Formula, Space group, System, Functional, Remark, Result
InAl4Sb5, Imm2, interstitial Sb, r²SCAN+rVV10 with HSE06 band edges, further charges may be stable, transition level ε(+1/-1) measured from the VBM 0.70 eV; transition level ε(+1/-1) measured down from the CBM 0.90 eV
Cs2ZnCoO4, Fddd, -, HSE06, -, calculated minimum direct band gap 3.03 eV